Computed values

DFT-r2SCAN gives TeO2 [Ima2, orthorhombic] a largest electro-optic tensor element r_ij of 5.18 pm/V, a largest EO figure of merit n³r of 46.8 pm/V and a largest electro-optic n³r normalised to the permittivity along the field of 2.98 pm/V.